Q: What does learned potential, on a structure that it relaxed and DFT didn't give for a (0001) slab of rhombohedral Zr2NiAl3 in #166?
A: The adsorption energy of CO by a learned potential, on a structure that it relaxed and DFT didn't is -2.98 eV.

Task: estimate the HSE06 result for orthorhombic Rb2UCl5 in #62.
Answer: sizes of the largest moments within atomic spheres (U) 2.73 μB

Q: What does r2SCAN give for orthorhombic Sm4O4Se3 in #38?
A: The distance to the next valence band is 0.11 eV.

Q: What does r²SCAN+rVV10 shifted to the HSE06 gap give for Mn3Si2Te6 in P-31c?
A: The refractive index at 589 nm (across c) is 4.02 and the refractive index at 589 nm (along c) is 3.70.